Computed values

1. La3Mo4O16F (P-1), Cl on O's site, site 2i at 0.45 0.83 0.0: r2SCAN with HSE06 band edges (remark: further charges may be stable) zero phonon line (hole capture at charge 0) 3.83 eV, relaxation energy (hole capture at charge 0) 1.24 eV, mean phonon energy (hole capture at charge 0) 68 meV, classical barrier to nonradiative capture (hole capture at charge 0) 1.36 eV, emission peak if radiative (hole capture at charge 0) 2.59 eV, emission width at 300 K (hole capture at charge 0) 0.73 eV
2. AgFeO4 (P-1): r2SCAN+U mean Bader charge (Ag) 1.13 e, mean Bader charge (Fe) 1.93 e, mean Bader charge (O) -0.76 e
3. ordered In0.5Ga0.5As(100) surface (P-4m2, #115), thickness t = 14.5 Å: r2SCAN+D3(BJ)-ATM surface electron affinity 4.13 eV
4. Be4Si2BPN8 (P1, #1): AFQMC on the volume (with the RPA's size correction and r2SCAN's curve) volume by AFQMC 7.84 Å³ per atom, bulk modulus by AFQMC 251 GPa
5. SrNi2Sb2 (I4/mmm), (103) surface, ending in Ni over Sb: r2SCAN tensile surface stress averaged over directions 0.6 N/m
6. Na3MgHP2O8 (P-1), (010) surface, ending in half a plane of NaMg over 2 O, from the bulk band edges: HSE06 surface electron affinity -0.06 eV
7. Mg2TiTaN4 (P2/m, #10): r2SCAN states at the Fermi level per eV per atom of its element (Ti 3d) 0.85, states at the Fermi level per eV per atom of its element (Ta 5d) 0.59, states at the Fermi level per eV per atom of its element (N 2p) 0.11
8. ordered MgTe0.75Se0.25 (R3m, #160), for T = 300 K: r2SCAN+rVV10 frequency below which heat is carried (50%) 38 cm-1, frequency below which heat is carried (90%) 79 cm-1
9. Ag5BiO5 (C2/m, #12), -0.8% (001) biaxial strain: PBEsol volume 14.0 Å³/atom
10. SrMg5Au2 (Immm, #71): r2SCAN shear modulus 22.0 GPa, Young's modulus 57.1 GPa, Poisson ratio 0.30, density 5.28 g/cm³, hydrostatic bulk modulus 46.6 GPa, universal anisotropy index 0.76
11. Sc5Ni2Si (I4/mcm, #140): r2SCAN plasma frequency 2.04 eV, rms Fermi velocity 1.75 ×10⁵ m/s, resistivity times mean free path 22.9 ×10⁻¹⁶ Ω m², lowest plasma frequency 1.84 eV, highest plasma frequency 2.38 eV, resistivity times mean free path along best axis 18.8 ×10⁻¹⁶ Ω m²
12. Na8As2S (C2/m, #12): r2SCAN nearest neighbours (Na–S) 2.73 Å, nearest neighbours (Na–As) 2.93 Å